First-principles data

Calculations on the strontium copper arsenide SrCuAs in P6₃/mmc, no. 194 with r2SCAN+U yield a net magnetic moment of 0.00 μB per formula unit.

Calculations on the strontium copper iron oxide Sr₄CuFe₃O₁₂ in Im3̄m, no. 229 with r2SCAN yield a net magnetic moment of 9.40 μB per formula unit.

Calculations on the vanadium tungsten oxide V₂WO₇ in Cm, no. 8 with r2SCAN+U yield a net magnetic moment of 0.00 μB per formula unit.

Calculations on Cu3CoSe4 in P-43m with WC (remark: other calculations of this phase find no net moment) yield a net magnetic moment of 1.74 μB per formula unit.

Calculations on the scandium niobium selenide ScNbSe₄ in P2, no. 3 with r2SCAN+rVV10 yield a net magnetic moment of 0.00 μB per formula unit.

Calculations on CeRh3 in Pm-3m with revPBE yield a net magnetic moment of 0.00 μB per formula unit.

Calculations on intermetallic LuSc₂WRu₄ in I4/mmm, no. 139 with r2SCAN yield a net magnetic moment of 0.00 μB per formula unit.

Calculations on Cd₄I₅Cl in P3m1, no. 156 with r2SCAN+rVV10 yield a net magnetic moment of 0.00 μB per formula unit.

With r2SCAN, we obtain for the indium cadmium titanium chloride InCdTiCl₆ in P312, no. 149 (remark: another spin order may be lower) a net magnetic moment of 1.00 μB per formula unit.

With PBEsol, we obtain for intermetallic Fe₃Pd₈ in C2/m, no. 12 a net magnetic moment of 11.83 μB per formula unit.

With TASK, we obtain for Ir3PtCo2 in P3m1 (remark: another spin order may be lower) a net magnetic moment of 4.48 μB per formula unit.

Calculations on the cadmium tin telluride CdSn₅Te₆ in P3m1, no. 156 with r2SCAN+rVV10 yield a net magnetic moment of 0.00 μB per formula unit.

With r2SCAN+rVV10, we obtain for the thallium niobium selenide Tl₂NbSe₂ in R3m, no. 160 a net magnetic moment of 0.00 μB per formula unit.

Calculations on intermetallic LaAu in Pnma, no. 62 with r2SCAN yield a net magnetic moment of 0.00 μB per formula unit.

Calculations on the iridium oxide IrO₃ in R3̄c, no. 167 with r2SCAN yield a net magnetic moment of 0.00 μB per formula unit.

With r2SCAN, we obtain for LiMg3InAl in P4mm a net magnetic moment of 0.00 μB per formula unit.

Calculations on strontium-intercalated graphite (SrC₆) with r2SCAN+rVV10 yield a net magnetic moment of 0.00 μB per formula unit.

With r2SCANh, we obtain for AuAg₁₆B₁₅O₃₂ in P1, no. 1 a net magnetic moment of 0.00 μB per formula unit.

With r2SCAN, we obtain for V4Si in P213 a net magnetic moment of 0.00 μB per formula unit.

With r2SCAN+rVV10, we obtain for InTlS₂-II a net magnetic moment of 0.00 μB per formula unit.

With r2SCAN, we obtain for Pr3Mg2Ga9 in Immm (remark: 4f moments left out) a net magnetic moment of 0.00 μB per formula unit.

Calculations on Rb₂Se₂O₇ in C2/c, no. 15 with r2SCAN yield a net magnetic moment of 0.00 μB per formula unit.

With r2SCAN, we obtain for intermetallic LiPt₂In in I4/mmm, no. 139 a net magnetic moment of 0.00 μB per formula unit.

With r2SCAN+rVV10, we obtain for intermetallic Ca₄Cu₃Ga in Pmm2, no. 25 a net magnetic moment of 0.00 μB per formula unit.

Calculations on intermetallic LiLa₂Al in Fm3̄m, no. 225 with r2SCAN yield a net magnetic moment of 0.00 μB per formula unit.

Calculations on the barium cobalt oxide Ba₁₁Co₄O₂₀ in P422, no. 89 with r2SCAN+U (remark: the magnetic order is undecided) yield a net magnetic moment of 2.00 μB per formula unit.

With MS-B86bl, we obtain for intermetallic VMnFeGa in F4̄3m, no. 216 (remark: doubtful) a net magnetic moment of 0.98 μB per formula unit.

With r2SCAN, we obtain for the cesium mercury niobium telluride CsHgNbTe₄ in I4̄, no. 82 a net magnetic moment of 0.00 μB per formula unit.

Calculations on VHf₃Se₇Te in P3m1, no. 156 with TM (remark: another spin order may be lower) yield a net magnetic moment of 1.15 μB per formula unit.

With r2SCAN, we obtain for ZnMn2GeN4 in I-42m a net magnetic moment of 8.0 μB per formula unit.

With r2SCAN, we obtain for NbReSi4 in Cmmm a net magnetic moment of 0.00 μB per formula unit.

Calculations on MnSbF₈ in C2, no. 5 with r2SCAN+U yield a net magnetic moment of 0.00 μB per formula unit.